Computed values

Compound, Symmetry, Method, CIE L*, CIELAB a*, CIELAB yellow-blue coordinate b*, C* value in CIELAB color space
Sr3Ni4Zn2, C2/m, DFT-r2SCAN, 78, 0.00, 2, 2
BaRhPtGe2, I-4m2, DFT-r2SCAN, 75, -1, 12, 12
Au₆Y₂Zn, No. 164, DFT-r2SCAN, 88, -3, 8, 9
CoIr₃, No. 187, DFT-r2SCAN, 87, 0.00, 2, 2
YNiB4, Pbam, DFT-r2SCAN, 68, 4, -1, 4
Dy12Re5C15, P-62m, DFT-r2SCAN, 71, 0.00, 0.00, 0.00
CSeTiZr, No. 164, DFT-r2SCAN, 71, 4, 11, 11
Ba2Ag2In, P4/mbm, DFT-r2SCAN, 75, 4, 4, 6
MoW, No. 67, DFT-r2SCAN, 80, 1, 1, 1
Al₁₆Pt₉Sr₂, No. 71, DFT-r2SCAN, 77, 5, 12, 13
BiMg₄Pd, No. 15, DFT-r2SCAN, 83, 1, 0.00, 1
Ge₄TaZr₅, No. 83, DFT-r2SCAN, 74, 0.00, 3, 3
Ga₅Mg, No. 65, DFT-r2SCAN, 96, 0.00, 0.00, 0.00
AlHf₂Mo, No. 123, DFT-r2SCAN, 75, -1, -5, 5
RuZr₂, No. 63, DFT-r2SCAN, 81, 1, 3, 3
BiInO₂, No. 194, DFT-r2SCAN, 66, 19, -14, 24